1. sulvanite-type Cu3TaS4 (space group P-43m): r2SCAN highest polar longitudinal frequency 422 cm-1
2. Cu2Mo2O5 (space group R-3m): r2SCAN (remark: the magnetic order is undecided) largest atomic moment 0.13 μB, magnetisation 0.03 T, size of the spin polarisation at Fermi level 73 %
3. F-43m SiC(110) on I4/m Ga2Te5(100): r2SCAN+rVV10 with HSE06 band edges valence offset (film less substrate) -0.90 eV, conduction offset (film less substrate) -0.17 eV
4. TlPbNdBr6 (space group No. 163): r2SCAN+rVV10 shifted to the HSE06 gap refractive index at 589 nm (across c) 2.09, refractive index at 589 nm (along c) 2.04
5. Y2Zn12Ga5 (space group No. 166): r2SCAN plasma frequency 4.24 eV, rms Fermi velocity 6.78 ×10⁵ m/s, resistivity times mean free path 19.8 ×10⁻¹⁶ Ω m², lowest plasma frequency 3.51 eV, highest plasma frequency 4.56 eV, resistivity times mean free path along best axis 17.1 ×10⁻¹⁶ Ω m²
6. TlNiPaS3 (space group No. 63): r2SCAN mean Bader basin volume (Tl) 29.6 Å³, mean Bader basin volume (Ni) 12.9 Å³, mean Bader basin volume (Pa) 18.7 Å³, mean Bader basin volume (S) 25.8 Å³
7. ordered CdTe0.75Se0.25 (space group No. 215), cadmium vacancy diffusion, ion charge: 2, path: the easiest: HSE06 on a learned potential's paths migration barrier 0.95 eV
8. Sr2MnCrN4 (space group No. 59): r2SCAN mean spins with what they induce (Mn) 4.82 μB
9. Rb2NaCrI6 (space group C2/m): r2SCAN+U+rVV10 energy above hull 16 meV/atom, density 4.27 g/cm³, formation energy with spin-orbit coupling -1.175 eV/atom
10. Cs3AuSe2 (space group No. 167): r2SCAN+rVV10 mean electron mass 0.44 m_e
11. TbGa3 (space group No. 194): r2SCAN rms displacement at 298 K (Tb, c) 0.085 Å, rms displacement at 298 K (Tb, perpendicular to c) 0.081 Å, rms displacement at 298 K (Ga, c) 0.084 Å, rms displacement at 298 K (Ga, perpendicular to c) 0.094 Å
12. Tl2GeBr2F2 (space group No. 139): HSE06 theoretical least direct gap 3.42 eV, theoretical band gap with spin-orbit coupling 3.05 eV, theoretical least direct gap with spin-orbit coupling 3.40 eV
13. Sc3ZrCu2 (space group No. 123): PBEsol density of states within about 0.4 eV of the Fermi level 0.989 states/eV per atom, highest zone-centre vibration of the computed cell 243.3 cm⁻¹
14. YHf2N3 (space group P-3m1), (10-11) surface, ending in half a plane of Y over N: r2SCAN surface energy 1.99 J/m2
15. V12RuSi3 (space group No. 47): r2SCAN plasma frequency 2.11 eV, rms Fermi velocity 1.62 ×10⁵ m/s, resistivity times mean free path 20.0 ×10⁻¹⁶ Ω m², lowest plasma frequency 2.07 eV, highest plasma frequency 2.17 eV, resistivity times mean free path along best axis 18.8 ×10⁻¹⁶ Ω m²
16. La2Au3 (space group No. 139): r2SCAN electrons per atom (filled shells, La 5d) 2.3, band centre from the Fermi level (filled shells, La 5d) -2.72 eV, electrons per atom (filled shells, La 4f) 0.2, band centre from the Fermi level (filled shells, La 4f) -2.61 eV, electrons per atom (filled shells, Au 5d) 9.6, band centre from the Fermi level (filled shells, Au 5d) -4.76 eV
17. TiMnSe4 (space group No. 10): PBEsol+DMFT largest lasting moment of a d shell in the paramagnet 2.944 μB, largest instantaneous moment of a d shell 3.219 μB
18. ordered GeSe0.75S0.25 (space group No. 8): r2SCAN energy of formation -0.14 eV/atom
19. Mn3Fe2Sn(PO4)6 (space group No. 1): r2SCAN+U electron density of states mass 2.5 m_e, effective density of conduction states at 300 K 1e+20 per cm³, distance to the next conduction band of its spin 0.18 eV, distance to the conduction bottom of the other spin 0.56 eV, hole density of states mass 17 m_e, effective density of valence states at 300 K 1.8e+21 per cm³
20. K2HgSnTe2Se2 (space group Fmm2): r2SCAN+rVV10 band centre from the valence band top (filled shells, Se 4p) -1.73 eV
21. α-TiNI (space group No. 59): HSE06 theoretical least direct gap 0.54 eV
22. MnSnF6 (space group No. 225): r2SCAN+U sizes of spin moments (with spin-orbit coupling, Mn) 4.27 μB
23. Eu2SnBr6 (space group No. 166): r2SCAN+rVV10 volume 34.8 Å³/atom
24. ScGe2(001)/TiSi2(111) [Fddd]: r2SCAN+rVV10 work of separation 1.79 J/m², shortest distance across 2.34 Å, contact potential -0.350 eV